Calculated properties

[DFT-r2SCAN] Al1 Hf2 Ni2 (Cmmm): volume-normalized absorption cross section of a small nanosphere in water (400–700 nm) = 15 μm²/μm³, volume-normalized absorption cross section of a small nanosphere in water (700–1350 nm) = 5.0 μm²/μm³
[DFT-r2SCAN] RhTa3S6 (P6322): closest Rh–S contact distance = 2.42 angstrom, closest Ta–S contact distance = 2.45 angstrom